cubic BaSrBiAlO6 (F-43m, #216) by r2SCAN -> formation energy per atom -2.45 eV per atom
orthorhombic SrS3 (Aea2, #41) by r²SCAN+rVV10 -> formation energy per atom -1.22 eV per atom
Ta5Nb2Fe (Pbam) by r2SCAN -> formation energy per atom 0.03 eV per atom
Y5Mg5Fe4Al12Si6 (P4/mmm) by r2SCAN -> formation energy per atom -0.32 eV per atom
Ti3CoOs (I4mm) by PBEsol -> formation energy per atom -0.46 eV per atom
monoclinic InCl3 (C2/m, #12) by r2SCAN -> formation energy per atom -1.39 eV per atom [lab value: formation enthalpy = -537 kJ/mol (298 K)]
BiAlO3 (Pcca) by HSE06 -> formation energy per atom -2.10 eV per atom
cubic Ti4N (Pm-3m, #221) by PET-OMAD-S (machine-learned potential) -> formation energy per atom -0.84 eV per atom